Simulation summary

According to BEEF-vdW, B₂NP in No. 115 has a conventional cell volume (8 atoms) of 69.55 Å³.

At the r2SCAN level, Ta₂O₅ in No. 15 shows a conventional cell volume (Z = 12) of 1012 Å³.

At the r²SCAN+rVV10 level, α-In₂Te₃ shows a conventional cell volume (Z = 36) of 6448 Å³ and a volume per atom of 35.82 Å³.

According to PBEsol, CuNa₂SbS₄ in No. 121 has a conventional cell volume of 384.0 Å³, a number of formula units Z of 2 and a volume per atom of 24.00 Å³.

At the r2SCAN level, Zr₂Sc in No. 166 shows a conventional cell volume (hexagonal axes, Z = 6) of 427.0 Å³ and a volume per atom of 23.72 Å³.

At the PBEsol level, wurtzite GaN shows a conventional cell volume of 45.43 Å³, a number of atoms in the cell of 4 and a volume per atom of 11.36 Å³.

At the HSE06 level, Tl4GeBi2S in I-42m shows a conventional cell volume of 567.6 Å³ and a number of atoms in the cell of 16.

According to PBE, In2GaAs3 in Cc has a conventional cell volume of 661.0 Å³ and a number of formula units Z of 4.

At the r2SCAN level, Cu₄SO₄Te in No. 198 shows a conventional cell volume of 546.4 Å³ and a number of atoms in the cell of 40.

According to rev-vdW-DF2, SnSrBr₂I₂ in No. 160 has a conventional cell volume (hexagonal axes, 18 atoms) of 704.1 Å³.

At the PBE level, BiAg₂InSb₂ in No. 160 shows a conventional cell volume (hexagonal axes) of 493.1 Å³, a number of formula units Z of 3 and a volume per atom of 27.39 Å³.

According to PBEsol, RbYTl2I6 in R3 has a conventional cell volume (hexagonal axes) of 1386 Å³ and a number of atoms in the cell of 30.

At the PBE level, Ni₂Si in No. 139 shows a conventional cell volume of 75.18 Å³ and a number of formula units Z of 2.

According to rVV10, Cd₂TeSe in No. 99 has a conventional cell volume of 113.7 Å³ and a number of atoms in the cell of 4.

At the r²SCAN+D3(BJ) level, Ag₂Ca₂Te₂ICl in No. 12 shows a conventional cell volume of 957.3 Å³, a number of formula units Z of 4 and a volume per atom of 29.92 Å³.

According to PBEsol, GaInPSb in No. 156 has a conventional cell volume of 107.9 Å³, a number of formula units Z of 1 and a volume per atom of 26.98 Å³.